Computed values

| Compound | Space group | Functional | Remark | Result |
|---|---|---|---|---|
| O6 Pb1 Ru2 Sr1 | Imm2 | DFT-PBEsol | another spin order may be lower | magnetic moment 3.07 μB/formula unit |
| Ga1 In3 O6 | Ia-3 | r²SCAN+rVV10 | - | total magnetic moment 0.00 μB per formula unit |
| Co2 Ge1 Y6 | Immm | DFT-r2SCAN | - | total spin moment per formula unit 0.00 μB |
| LiClO<sub>4</sub>·H<sub>2</sub>O | C2/c | DFT-r2SCAN | - | magnetic moment 0.00 μB/formula unit |
| Ba2 Bi1 Lu1 O6 | R-3 | r²SCAN0 | - | total magnetic moment 0.00 μB per formula unit |
| O2 Se1 Sm2 | P-3m1 | EV93 | other calculations of this phase find no net moment | total spin moment per formula unit 10.0 μB |
| Bi2 Cu1 Ir1 O8 | Cmmm | r²SCAN+U | - | total magnetic moment 2.11 μB/formula unit |
| C4 N4 Pt1 Sr1 | I4<sub>1</sub>/a | DFT-r2SCAN | - | magnetic moment 0.00 μB/formula unit |
| Cl2 Cr1 H12 I1 P4 | C2/m | DFT (LDA) | another spin order may be lower | total spin moment 3.0 μB per formula unit |
| LiFeHP2O7 | P-1 | r²SCAN+U | - | net moment 0.00 μB/formula unit |
| Fe2 O6 Sb1 Sc1 | R3 | DFT (LDA) | not the ground state | magnetic moment 8.0 μB/formula unit |
| Bi2 C3 Zr4 | P-3m1 | r²SCAN+rVV10 | - | total spin moment 0.00 μB per formula unit |
| Cl6 Lu1 Y1 | P2<sub>1</sub>/c | r²SCAN+rVV10 | - | total magnetic moment 0.00 μB per formula unit |
| Cu2 S3 Si1 | Imm2 | DFT-HSE06 | - | total magnetic moment per formula unit 0.00 μ_B |
| Br1 Cr1 O1 | Pmmn | r²SCAN+rVV10 | the magnetic order is undecided | magnetic moment 3.0 μB per formula unit |
| langasite-type Sr<sub>3</sub>Fe<sub>3</sub>NbSi<sub>2</sub>O<sub>14</sub> | - | DFT-HSE06 | the magnetic order is undecided | total magnetic moment 5.00 μB/formula unit |
| RuCoNi2Al5 | Pmm2 | RPBE | another spin order may be lower | total spin moment 1.99 μB/formula unit |
| HfZrNi2 | Pmma | DFT-r2SCAN | - | total magnetic moment per formula unit 0.00 μB |
| Al3 Ba1 Li1 N4 | Cm | r²SCAN+rVV10 | - | magnetic moment per formula unit 0.00 μB |
| Co3 Si1 | Pmmn | DFT-HSE06 | - | net magnetic moment 4.89 μB per formula unit |
| Ag3 F7 Ni2 | C2/m | r²SCAN+U | - | total magnetic moment per formula unit 0.00 μ_B |
| Ir2 La2 O7 | Imma | DFT-r2SCAN | - | magnetic moment 0.00 μB/formula unit |
| C1 Mn2 Si2 Sr2 | C2/m | DFT-r2SCAN | - | magnetic moment 0.00 μB/formula unit |
| As2 Cd2 Ga2 Hg1 S1 Se2 | Imm2 | DFT-r2SCAN | - | total magnetic moment per formula unit 0.00 μ_B |